DFT results

At the r²SCAN level, Ba3Mo2O9 [R-3m] shows a ΔEf of -2.8 eV/atom.
According to DFT-LDA, ZrTa2Ge2Si4 [C222] (remark: doubtful: it includes the strain energy of another functional's geometry) has a ΔEf of -0.5 eV/atom.
At the LAK level, Sc2IrZn [Fm-3m] shows a ΔEf of -0.8 eV/atom.
At the r²SCAN level, CaLa [P4/nmm] shows a ΔEf of 0.0 eV/atom.
At the r²SCAN level, LiBa2CuP2 [P-6m2] shows a ΔEf of -1.0 eV/atom.
According to r²SCAN+rVV10, ordered Sn0.25Ge0.75Te [Pm-3m] has a ΔEf of -0.1 eV/atom.
According to r²SCAN+U, MnInMoF6 [P-31c] has a ΔEf of -2.6 eV/atom.
According to HSE, Zn2TaN3 [Cmc21] has a ΔEf of -0.6 eV/atom.
According to DFT-LDA, ScRu2As2 [I4/mmm] (remark: doubtful: it includes the strain energy of another functional's geometry) has a ΔEf of -0.5 eV/atom.
At the RPA@r²SCAN level, Pd2AgSn [P4/mmm] (remark: doubtful: it includes the strain energy of another functional's geometry) shows a ΔEf of -0.4 eV/atom.
According to r²SCAN, TiAlTa2C4 [P2/m] has a ΔEf of -0.6 eV/atom.
At the r²SCAN+rVV10 level, ordered Mg0.75Zn0.25Te [P-43m] shows a ΔEf of -0.9 eV/atom.
At the r²SCAN+rVV10 level, C13H11IN2O4S [P-1] shows a ΔEf of -0.1 eV/atom.
At the DFT-LDA level, FePtNiSi3 [Pmm2] (remark: doubtful: it includes the strain energy of another functional's geometry) shows a ΔEf of -0.4 eV/atom.
At the GGA-PBEsol level, In4Se3 [R-3m] shows a ΔEf of -0.4 eV/atom.
According to r²SCAN, LaPuZn2As2O2 [P4mm] has a ΔEf of -2.0 eV/atom.